[PET-OMat-S (machine-learned potential)] GeNi2SiTi2 [R3m]: volume of the unit cell (hexagonal axes) = 266.2 Å³, number of formula units Z = 3
[DFT (r2SCAN)] Zn2GeO3 [P4/nmm]: volume of the unit cell = 147.6 Å³, number of atoms in the cell = 12
[DFT (LDA)] AgCo2Zn [C2/m]: volume of the unit cell = 97.52 Å³, number of formula units Z = 2, volume per atom = 12.19 Å³
[DFT-PBEsol] O4Sr5 [I4/m]: volume of the unit cell = 354.0 Å³, number of atoms in the cell = 18, volume per atom = 19.67 Å³
[DFT (r2SCAN)] PdGeS [Pca21]: volume of the unit cell = 207.1 Å³, number of atoms in the cell = 12
[DFT (r2SCAN)] Hf2ZrIr2In3 [Amm2]: volume of the unit cell = 317.8 Å³, number of formula units Z = 2, volume per atom = 19.86 Å³
[DFT (r2SCAN)] Sr2Ca3Pt4 [P21/c]: volume of the unit cell (18 atoms) = 449.8 Å³, volume per atom = 24.99 Å³
[r2SCAN+rVV10] B8F32Mg3Mn [C2/m]: volume of the unit cell (Z = 2) = 976.8 Å³